Within r2SCAN+rVV10, C6H18FeHgN4Sb2Se5 (P-1) is found to have an elastic tensor component C$_{45}$ of 0.0 GPa, an elastic tensor component C$_{46}$ of 0.4 GPa and an elastic tensor component C$_{56}$ of 0.6 GPa.

cubic DyH$_2$(111) on an orthorhombic Cu$_3$Sn(100) substrate was studied in r2SCAN+rVV10, where its work of separation per unit area equals 1.75 J m-2, its shortest distance across the interface equals 1.78 Å and its work function of DyH$_2$ minus that of Cu$_3$Sn equals -1.79 eV.